First-principles data

Compound; Space group; Case; Method; Longest Pd–neighbour distance in the first coordination sphere [Å]; Relative volume change [%]
Ir3Fe3Pd; Cmcm; at 9 GPa; r²SCAN; 2.714; -3.939